Task: estimate the DFT-HSE06 result for Li2Cr2O7·2H2O (No. 15).
Answer: ion-clamped dielectric constant 2.82, RI 1.68, birefringence Δn 0.054, reflectance R (hν < Eg) 0.064 and electronic dipole polarizability 16.3 Å³ per formula unit

Task: estimate the DFT-r2SCAN result for Rb2PaIr3O12 (R-3m).
Answer: nearest-neighbour Ir–O distance 1.90 Å, nearest-neighbour Pa–O distance 2.15 Å and nearest-neighbour Rb–O distance 3.21 Å